Calculated properties

B2 CoAl(110) (Pm-3m, no. 221), CoAl termination above CoAl | DFT-r2SCAN | surface formation energy: 2.39 J/m^2
Li2AgAsS4(100) (I-42m, no. 121), 8.3 Å thick | MACE-MPA-0+D3(BJ) (machine-learned potential) | surface formation energy: 0.72 J/m^2
La3MgN (Cmmm, no. 65) | r2SCAN+rVV10 | energy width ΔE of the hyperbolic window: 0.00 eV | interband ε2 averaged over 800–2500 nm: 32
InGeTe3 (R-3, no. 148) | r2SCAN+rVV10 | In-site Vzz: -1.07 ×10²¹ V/m² | EFG asymmetry (In): 0.00 | abs(CQ) for In: 20.0 MHz | maximum indium nuclear quadrupole resonance (NQR) frequency: 3.34 MHz | Ge-site Vzz: -4.74 ×10²¹ V/m² | EFG asymmetry (Ge): 0.00
Ba2Ag2Au (Amm2, no. 38) | DFT-r2SCAN | average Ba Bader charge: 1.23 e | average Ag Bader charge: -0.71 e | average Au Bader charge: -1.03 e
ZrAuCl6 (P-1), -3% biaxial strain in the (010) plane | optB88-vdW | mean atomic volume: 24.4 Å³/atom
MnAu4 (Immm, no. 71) | DFT-r2SCAN | site-resolved magnetic moment (Mn): 4.22 μ_B; vs lab value: MnAu4 (I4/m): ordered moment 4.15 μB (for Mn)
high-temperature cubic RbClO4 | DFT-r2SCAN | band gap pressure coefficient: 111 meV/GPa | computed slope of Eg versus the natural logarithm of volume: -1.81 eV | computed dE_g^dir/d ln V: -1.82 eV | bulk modulus under hydrostatic loading: 16.3 GPa; vs lab value: RbClO4 (Pnma): bulk modulus 17.1 GPa
SrLaAgSe2S (Cmcm, no. 63) | r2SCAN with spin–orbit coupling | 900 K thermoelectric power (TEP) without doping: -324 μV K⁻¹
Bi2OS2 (Ibam), +1.5% shear strain between [100] and [001] | DFT-PBEsol (remark: without LO-TO splitting) | top zone-centre optical mode: 441 cm⁻¹
LaFI2, sheet, two layers, parallel, I over La | HSE06+D3 | ionization potential (IP): 7.16 eV
Cs2UO2(NO3)4(001) (P21/c, no. 14) | r2SCAN+rVV10 | surface formation energy: 0.22 J/m^2
MgTiFe4 (F-43m, no. 216), uniaxially strained by +1% along [111] | DFT (LDA) | net spin moment: 0.79 Bohr magnetons per atom
BaCuTe2O7 (Ama2, no. 40) | DFT-r2SCAN | F_vib(50 K): 64 meV/atom | F_vib(100 K): 62 meV/atom | F_vib(200 K): 51 meV/atom | F_vib(298 K): 33 meV/atom | F_vib(600 K): -60 meV/atom | F_vib(1000 K): -239 meV/atom
RbPbRhF6 (Imma, no. 74) | DFT-r2SCAN | energy above the convex hull: 33 meV/atom | cohesive energy (E_coh): 3.94 eV/atom | crystal density: 5.43 g cm⁻³ | SOC-corrected formation energy: -2.316 eV/atom
GeSi7O16 (P3121, no. 152), n-type carriers | HSE06 with spin–orbit coupling | 300 K Seebeck coefficient when doped to 1e+18 carriers per cubic centimeter: -413 μV K⁻¹ | 300 K Seebeck coefficient when doped to 1e+19 carriers per cubic centimeter: -220 μV K⁻¹ | 300 K Seebeck coefficient when doped to 1e+20 carriers per cubic centimeter: -72 μV K⁻¹